Simulation summary

rocksalt AgCl, missing Ag atom
functional: r2SCAN with HSE06 band edges
remark: further charges may be stable; The perfect crystal gains by a distortion that a defect or a carrier set off in another calculation, so it is probably unstable at 0 K, and these numbers are for the undistorted form
unpaired electron count at charge 0: 1
unpaired electron count at charge -1: 0.00

GeSiS4 (space group I-4), N replacing S
functional: r2SCAN with HSE06 band edges
unpaired electron count at charge +1: 0.00
unpaired electron count at charge 0: 1
unpaired electron count at charge -1: 0.00

Rb2PbO3 (space group Pnma), Al replacing Pb
functional: r2SCAN with HSE06 band edges
unpaired electron count at charge +1: 0.00
unpaired electron count at charge 0: 1
unpaired electron count at charge -1: 0.00

Ca3Al2O6 (space group I4/mmm), missing O atom, site 8g at 0 0.5 0.08
functional: r2SCAN with HSE06 band edges
unpaired electron count at charge +2: 0.00
unpaired electron count at charge +1: 1
unpaired electron count at charge 0: 0.00
unpaired electron count at charge -1: 1
unpaired electron count at charge -2: 0.00